Pt2CoAl in I4/mmm by r²SCAN → Pt-5d N(EF) per eV per Pt atom 0.14, Co-3d N(EF) per eV per Co atom 0.35, Al-3p N(EF) per eV per Al atom 0.17
Co2Ni5Ir in Immm by r²SCAN → Co-3d N(EF) per eV per Co atom 0.98, Ni-3d N(EF) per eV per Ni atom 1.01, Ir-5d N(EF) per eV per Ir atom 1.22
CaLa2N in R3m by r2SCAN+rVV10 → Ca-3d N(EF) per eV per Ca atom 0.27, La-5d N(EF) per eV per La atom 0.27, La-4f N(EF) per eV per La atom 0.044, N-2p N(EF) per eV per N atom 0.063
La4Zn2Al in R-3m by r²SCAN → La-5d N(EF) per eV per La atom 1.02, La-4f N(EF) per eV per La atom 0.084, Zn-3d N(EF) per eV per Zn atom 0.014, Al-3p N(EF) per eV per Al atom 0.17